First-principles data

According to r2SCAN, GdSc₃O₆ in Pnma has a unit cell volume of 982.4 Å³ and a number of atoms in the cell of 80.

At the r2SCAN-L level, AuNiO2 in P63/mmc shows a unit cell volume (Z = 2) of 92.77 Å³.

According to PBEsol, Si₄C₃Sn in Cm has a unit cell volume of 219.0 Å³ and a number of atoms in the cell of 16.

According to HSE06, SrZnSi in P6₃/mmc has a unit cell volume (6 atoms) of 144.7 Å³ and a volume per atom of 24.11 Å³.

According to r2SCAN, Mn₂FeZnN in P4/mmm has a unit cell volume (5 atoms) of 59.20 Å³ and a volume per atom of 11.84 Å³.

At the r2SCAN level, CaN8 in P4/mmm shows a unit cell volume (9 atoms) of 203.8 Å³.

At the TM level, half-Heusler ScAuPb shows a unit cell volume (Z = 4) of 280.8 Å³.

At the PBE level, LiFe₆Ge₆ in P6/mmm shows a unit cell volume (13 atoms) of 174.7 Å³.